Calculations on monoclinic KTi5Se8(40-1) (space group No. 12) (outermost layer half a layer of Se, subsurface Ti and, on the other side, outermost layer half a layer of Se, subsurface Se and Se) with r2SCAN meta-GGA yield an average surface energy of 0.48 J/m² and an average isotropic surface stress (positive = tensile) of 0.6 N/m.
With r2SCAN meta-GGA, we obtain for the (0001) surface of Li3Al2 (space group R-3m) (ending in Li over Al and, on the other side, ending in Li over Li and Al) an average surface energy of 0.67 J/m² and an average isotropic surface stress (positive = tensile) of 0.3 N/m.
With r2SCAN meta-GGA, we obtain for monoclinic HfAu4In(001) (space group No. 12) (outermost layer Au, subsurface Au and Hf and, on the other side, outermost layer In, subsurface Au) an average surface energy of 0.94 J/m² and an average isotropic surface stress (positive = tensile) of 1.4 N/m.
Calculations on the (101) surface of BaAg2Sn2 (space group I4/mmm) (ending in Ba over Ag and, on the other side, ending in Ag over Sn) with r2SCAN meta-GGA yield an average surface energy of 0.75 J/m² and an average isotropic surface stress (positive = tensile) of 0.6 N/m.